| formula | symmetry | case | theory | remark | result |
|---|---|---|---|---|---|
| tetragonal CaO8V2Zr | I-4m2 | niobium dopant on a zirconium site | r2SCAN with HSE06 band edges | - | zero-phonon line for hole capture in charge state 0 3.14 eV; lattice reorganization energy λ (h⁺ capture, initial q = 0) 0.50 eV; average vibrational quantum for hole capture by a center of charge 0 96 meV; Huang–Rhys factor (lower bound) for hole capture in the 0 charge state 5.1; classical hole capture barrier from the configuration coordinate diagram (initial charge 0) 3.53 eV; luminescence band maximum for radiative capture of a hole by the defect with charge 0 2.65 eV |
| beta-triboron silicide | - | gallium dopant on a silicon site, site 8h at 0 0.15 0.0 | r2SCAN with HSE06 band edges | further charges may be stable | ZPL (e⁻ capture at q = 0) 1.09 eV; reorganisation energy λ for electron capture by a centre of charge 0 0.23 eV; average phonon energy for electron capture in charge state 0 84 meV; lower-bound Huang-Rhys factor for capture of an electron by the defect with charge 0 2.7; classical activation energy for non-radiative electron capture by a centre of charge 0 0.82 eV; emission peak energy for radiative electron capture in charge state 0 0.86 eV |
| orthorhombic AsBiCa2O6 | Cmc21 | tin dopant on a bismuth site | r2SCAN with HSE06 band edges | - | zero-phonon line for hole capture in charge state -1 2.39 eV; lattice reorganization energy λ (h⁺ capture, initial q = -1) 1.06 eV; average vibrational quantum for hole capture by a center of charge -1 51 meV; Huang–Rhys factor (lower bound) for hole capture in the -1 charge state 20.7; classical hole capture barrier from the configuration coordinate diagram (initial charge -1) 0.42 eV; luminescence band maximum for radiative capture of a hole by the defect with charge -1 1.33 eV |
| bixbyite diindium trioxide | Ia-3 | cerium dopant on an indium site, site 24d at 0.28 0 0.25 | r2SCAN with HSE06 band edges | further charges may be stable | zero-phonon line for hole capture in charge state 0 2.05 eV; lattice reorganization energy λ (h⁺ capture, initial q = 0) 0.63 eV; average vibrational quantum for hole capture by a center of charge 0 67 meV; Huang–Rhys factor (lower bound) for hole capture in the 0 charge state 9.4; classical hole capture barrier from the configuration coordinate diagram (initial charge 0) 0.80 eV; luminescence band maximum for radiative capture of a hole by the defect with charge 0 1.42 eV |
| cubic diyttrium tricarbonate | I213 | calcium dopant on an yttrium site | r2SCAN with HSE06 band edges | further charges may be stable | ZPL (e⁻ capture at q = 0) 5.55 eV; reorganisation energy λ for electron capture by a centre of charge 0 1.92 eV; average phonon energy for electron capture in charge state 0 72 meV; classical activation energy for non-radiative electron capture by a centre of charge 0 1.71 eV; emission peak energy for radiative electron capture in charge state 0 3.63 eV; full width at half maximum of the emission band at 300 K for electron capture at charge 0 0.93 eV |
| rutile GeO2 | P42/mnm | Al on Ge's site | r2SCAN with HSE06 band edges | further charges may be stable | ZPL (e⁻ capture at q = 0) 3.05 eV; reorganisation energy λ for electron capture by a centre of charge 0 1.03 eV; average phonon energy for electron capture in charge state 0 67 meV; lower-bound Huang-Rhys factor for capture of an electron by the defect with charge 0 15.3; classical activation energy for non-radiative electron capture by a centre of charge 0 0.99 eV; emission peak energy for radiative electron capture in charge state 0 2.02 eV |
| hexagonal BO9Tb3W | P63 | silicon dopant on a boron site | r2SCAN with HSE06 band edges | - | zero-phonon line for hole capture in charge state 0 4.00 eV; lattice reorganization energy λ (h⁺ capture, initial q = 0) 1.64 eV; average vibrational quantum for hole capture by a center of charge 0 85 meV; Huang–Rhys factor (lower bound) for hole capture in the 0 charge state 19.3; classical hole capture barrier from the configuration coordinate diagram (initial charge 0) 0.85 eV; luminescence band maximum for radiative capture of a hole by the defect with charge 0 2.36 eV |
| IrSb2 | P21/c | interstitial H | r2SCAN with HSE06 band edges | further charges may be stable | zero-phonon line for hole capture in charge state -1 0.55 eV; lattice reorganization energy λ (h⁺ capture, initial q = -1) 0.14 eV; average vibrational quantum for hole capture by a center of charge -1 15 meV; Huang–Rhys factor (lower bound) for hole capture in the -1 charge state 9.5; classical hole capture barrier from the configuration coordinate diagram (initial charge -1) 0.28 eV; luminescence band maximum for radiative capture of a hole by the defect with charge -1 0.41 eV |
| zinc-blende GeSi | F-43m | Ru on Ge's site | r2SCAN with HSE06 band edges | further charges may be stable | zero-phonon line for hole capture in charge state -1 0.83 eV; lattice reorganization energy λ (h⁺ capture, initial q = -1) 0.21 eV; average vibrational quantum for hole capture by a center of charge -1 30 meV; Huang–Rhys factor (lower bound) for hole capture in the -1 charge state 7.1; classical hole capture barrier from the configuration coordinate diagram (initial charge -1) 0.44 eV; luminescence band maximum for radiative capture of a hole by the defect with charge -1 0.62 eV |
| lithiowodginite (LiO8Ta3) | - | oxygen vacancy, site 8f at 0.15 0.05 0.06 | DD-RSH-CAM | further charges may be stable | zero-phonon line for hole capture in charge state +1 4.72 eV; lattice reorganization energy λ (h⁺ capture, initial q = +1) 1.53 eV; average vibrational quantum for hole capture by a center of charge +1 63 meV; Huang–Rhys factor (lower bound) for hole capture in the +1 charge state 24.4; classical hole capture barrier from the configuration coordinate diagram (initial charge +1) 1.66 eV; luminescence band maximum for radiative capture of a hole by the defect with charge +1 3.19 eV |
| HP2-silicon(IV) sulfide | - | sulfur vacancy, site 4e at 0.41 0.14 0.58 | r2SCAN with HSE06 band edges | - | zero-phonon line for hole capture in charge state -1 3.41 eV; lattice reorganization energy λ (h⁺ capture, initial q = -1) 0.78 eV; average vibrational quantum for hole capture by a center of charge -1 36 meV; Huang–Rhys factor (lower bound) for hole capture in the -1 charge state 21.6; classical hole capture barrier from the configuration coordinate diagram (initial charge -1) 2.22 eV; luminescence band maximum for radiative capture of a hole by the defect with charge -1 2.63 eV |
| monoclinic CaHf4O12Sr3 | Pm | iron dopant on a hafnium site, site 2c at 0.49 0.25 0.97 | r2SCAN with HSE06 band edges | - | ZPL (e⁻ capture at q = 0) 4.02 eV; reorganisation energy λ for electron capture by a centre of charge 0 1.20 eV; average phonon energy for electron capture in charge state 0 75 meV; lower-bound Huang-Rhys factor for capture of an electron by the defect with charge 0 16.1; classical activation energy for non-radiative electron capture by a centre of charge 0 1.65 eV; emission peak energy for radiative electron capture in charge state 0 2.82 eV |